First-principles data

1. GdCu(SeO₃)₂Cl (P1̄): r2SCAN+U nearest-neighbour Se–O distance 1.69 angstrom, nearest-neighbour Cu–O distance 1.92 angstrom, nearest-neighbour Cu–Cl distance 2.31 angstrom, nearest-neighbour Gd–O distance 2.32 angstrom
2. Ti-Nb-Al compound TiNbAl₄ (F4̄3m): DFT-HSE06 density of states N(E) averaged over approximately EF ± 0.2 eV 0.370 states/eV per atom